Calculated properties

BiFS2Sr (P4/nmm) was studied in MACE-MPA-0+D3(BJ) (machine-learned potential), where its cell volume V (10 atoms) equals 227.6 Å³ and its volume per atom equals 22.76 Å³.